Simulation summary

## Sn3VO5 (P21/c, #14)
PET-OMat, harmonic, at constant volume, on a structure that the potential relaxed and DFT didn't results
lattice specific heat C_v at 298 K (harmonic phonons, ML potential): 180.0 J/(mol K)

## Ba3ZrO5 (C2)
PET-MAD, harmonic, at constant volume, on a structure that the potential relaxed and DFT didn't results
lattice specific heat C_v at 298 K (harmonic phonons, ML potential): 196.2 J/(mol K)

## Sr3La2As4 (C2/m, #12)
PET-MAD, harmonic, at constant volume, on a structure that the potential relaxed and DFT didn't results
lattice specific heat C_v at 298 K (harmonic phonons, ML potential): 217.8 J/(mol K)

## ScMo (P4/nmm)
a learned potential, harmonic, at constant volume, on a structure that the potential relaxed and DFT didn't results
lattice specific heat C_v at 298 K (harmonic phonons, ML potential): 46.2 J/(mol K)

## SrPbO3 (R-3)
a learned potential, harmonic, at constant volume, without any electrons' part, on a structure that the potential relaxed and DFT didn't results
lattice specific heat C_v at 298 K (harmonic phonons, ML potential): 103.5 J/(mol K)

## Ir3Pt2P2 (Cmcm, #63)
PET-MAD, harmonic, at constant volume, on a structure that the potential relaxed and DFT didn't results
lattice specific heat C_v at 298 K (harmonic phonons, ML potential): 160.3 J/(mol K)

## MoTeSe (P63mc, #186)
a learned potential, harmonic, at constant volume, on a structure that the potential relaxed and DFT didn't results
lattice specific heat C_v at 298 K (harmonic phonons, ML potential): 69.6 J/(mol K)

## Y4B3 (Pmma)
PET-OMat, harmonic, at constant volume, on a structure that the potential relaxed and DFT didn't results
lattice specific heat C_v at 298 K (harmonic phonons, ML potential): 142.8 J/(mol K)

## double perovskite La2MgGeO6
a learned potential, harmonic, at constant volume, without any electrons' part, on a structure that the potential relaxed and DFT didn't results
lattice specific heat C_v at 298 K (harmonic phonons, ML potential): 191 J/(mol K)

## ZnNbF6 (Pnma, #62)
PET-OMat, harmonic, at constant volume, on a structure that the potential relaxed and DFT didn't results
lattice specific heat C_v at 298 K (harmonic phonons, ML potential): 171.2 J/(mol K)

## Zr5Al2SiN (C2/m, #12)
a learned potential, harmonic, at constant volume, without any electrons' part, on a structure that the potential relaxed and DFT didn't results
lattice specific heat C_v at 298 K (harmonic phonons, ML potential): 198.9 J/(mol K)

## Ba2PtSiO6 (Ima2, #46)
PET-MAD, harmonic, at constant volume, on a structure that the potential relaxed and DFT didn't results
lattice specific heat C_v at 298 K (harmonic phonons, ML potential): 188 J/(mol K)